Calculations on orthorhombic Li₄BH₄Cl₃ (space group Cmc2₁, orthorhombic) with r²SCAN yield a unit cell volume of 685.0 Å³, a number of formula units Z of 4 and a volume per atom of 14.27 Å³.

Calculations on tetragonal Sn₂CoRhBa (space group P4/nmm, tetragonal) with DFT-LDA yield a unit cell volume of 212.3 Å³ and a number of formula units Z of 2.

With revPBE, we obtain for tetragonal Cs₅P₅Se₁₂ (space group P-4, tetragonal) a unit cell volume of 1770 Å³, a number of formula units Z of 2 and a volume per atom of 40.23 Å³.

Calculations on rhombohedral TlHf₂N (space group R3m, rhombohedral) with MACE-MPA-0 (machine-learned potential) yield a unit cell volume (hexagonal axes) of 204.0 Å³ and a number of atoms in the cell of 12.